First-principles data

| Formula | Symmetry | System | Functional | Remark | Formation energy with the Fermi level at midgap [eV] |
|---|---|---|---|---|---|
| monoclinic Cu2CdSnTeSe3 | #8 | V_Cd center, Δμ at the growth limit of lowest defect ΔHf | r2SCAN+rVV10 with HSE06 band edges | further charges may be stable | 1.06 |
| hexagonal YF3 | #176 | V_F center, Δμ at the growth limit of lowest defect ΔHf | r2SCAN with HSE06 band edges | - | -1.23 |
| cubic Ag3NbS4 | #215 | W_Nb center, Δμ at the growth limit of lowest defect ΔHf | r2SCAN+rVV10 with HSE06 band edges | - | 1.66 |
| monoclinic CaAcAgTe3 | #11 | V_Ag center, Δμ at the growth limit of lowest defect ΔHf | r2SCAN+rVV10 with HSE06 band edges | further charges may be stable | 0.51 |
| rhombohedral CaSc2TiO6 | #146 | V_Ca center, Δμ at the growth limit of lowest defect ΔHf | r2SCAN with HSE06 band edges | - | 0.30 |
| monoclinic Cd3(AsO4)2 | #14 | F_O center, site 4e, (x, y, z) = (0.12, 0.56, 0.11), μ limit with the lowest defect E_form | r2SCAN with HSE06 band edges | - | 0.05 |
| monoclinic Na3NdSc2Te6 | #12 | Nd_Na center, 2a site (0, 0, 0), most favorable growth conditions for the defect | r2SCAN+rVV10 with HSE06 band edges | further charges may be stable | -0.54 |
| monoclinic ZnAsF5 | #15 | Zn_i center, Δμ at the growth limit of lowest defect ΔHf | r2SCAN with HSE06 band edges | further charges may be stable; From another starting structure this defect rearranged the whole cell, so a lower form exists, its energies are upper limits, and its levels may be wrong | 1.93 |
| tetragonal ordered ZnTe0.2Se0.8 | #119 | V_Se center, Wyckoff position 4f (0, 0.5, 0.65), growth conditions most favorable for the defect | r2SCAN with HSE06 band edges | further charges may be stable | 2.08 |
| tetragonal VO(PO4) | #85 | Ti_V center, Δμ at the growth limit of lowest defect ΔHf | r2SCAN+rVV10 with HSE06 band edges | further charges may be stable | 1.42 |
| trigonal ordered Mg0.125Cd0.875O | #156 | F_O center, growth environment in which the defect forms most readily, lattice site 1b (1/3, 2/3, 0.89) | r2SCAN with HSE06 band edges | further charges may be stable; Its formation energy is below zero at every Fermi level, so either the crystal takes up this defect in bulk, or a competing phase that would limit it isn't listed | -0.97 |
| monoclinic Mg3Al14O24 | #8 | Sc_Mg center, 2a site (0.17, 0, 0.42), most favorable growth conditions for the defect | r2SCAN with HSE06 band edges | further charges may be stable | -0.32 |
| CsGaSe3 | P21/c | I on Se's site, site 4e at 0.5 0.67 0.69, in the growth that favours it most | r2SCAN+rVV10 with HSE06 band edges | further charges may be stable | 1.71 |
| rhombohedral CdGa4As4S | #160 | V_S center, Δμ at the growth limit of lowest defect ΔHf | r2SCAN with HSE06 band edges | - | 1.14 |
| AgCd2GaSe4 | I-42m | Cd on Ag's site, in the growth that favours it most | r2SCAN+rVV10 with HSE06 band edges | further charges may be stable | 0.05 |
| wurtzite ZnO | - | Au_Zn center, Δμ at the growth limit of lowest defect ΔHf | r2SCAN with HSE06 band edges | - | 2.90 |
| tetragonal CaAu2O4 | #88 | La_Ca center, Δμ from equilibrium with the host's decomposition products | r2SCAN with HSE06 band edges | further charges may be stable | -0.05 |
| CdZn4O5 | I-4m2 | Li on Zn's site, site 4e at 0 0 0.2, in the growth that favours it most | r2SCAN with HSE06 band edges | further charges may be stable | 1.10 |
| hexagonal LiTaO2 | #194 | S_O center, Δμ at the growth limit of lowest defect ΔHf | r2SCAN with HSE06 band edges | - | 1.79 |
| sanbornite (BaSi2O5) | - | H_i center, Δμ at the growth limit of lowest defect ΔHf | r2SCAN with HSE06 band edges | - | 1.05 |
| monoclinic Mg2TaN3 | #12 | V_Ta center, Δμ at the growth limit of lowest defect ΔHf | r2SCAN with HSE06 band edges | - | 6.32 |
| monoclinic In2Se2S | #12 | Mg_In center, 4i site at (0.34, 0, -0.0), under the growth conditions most favorable for the defect | r2SCAN+rVV10 with HSE06 band edges | further charges may be stable; The perfect crystal gains by a distortion that a defect or a carrier set off in another calculation, so it is probably unstable at 0 K, and these numbers are for the undistorted form | 0.75 |
| monoclinic LiAl(NH2)4 | #14 | Si_Al center, Δμ from equilibrium with the host's decomposition products | r2SCAN+rVV10 with HSE06 band edges | further charges may be stable | 0.14 |
| trigonal ordered Mg0.5Cd0.5Te | #156 | H_i center, Δμ at the growth limit of lowest defect ΔHf | r2SCAN+rVV10 with HSE06 band edges | - | 1.96 |
| Mg2C3 | C2/m | Mg vacancy, in the growth that favours it most | r2SCAN with HSE06 band edges | further charges may be stable | 2.10 |
| tetragonal K2Mg2AsP | #99 | C_As center, Δμ at the growth limit of lowest defect ΔHf | r2SCAN+rVV10 with HSE06 band edges | - | 2.34 |
| α-Li2O | - | N_O center, Δμ at the growth limit of lowest defect ΔHf | r2SCAN with HSE06 band edges | - | 1.10 |